Calculated properties

monoclinic AlNbO4 (C2/m) by revTPSS -> theoretical widest band gap in the vicinity of the Fermi level 3.800 eV, theoretical occupied-unoccupied gap 3.800 eV
Co₃Ir intermetallic (P6̄m2) by r2SCAN -> Drude plasma frequency 6.21 eV, vF,rms 4.67 ×10⁵ m/s, product of resistivity and mean free path 7.43 ×10⁻¹⁶ Ω m², ħω_p,min 5.51 eV, ħω_p (max) 6.53 eV, ρ × λ (best axis) 7.28 ×10⁻¹⁶ Ω m²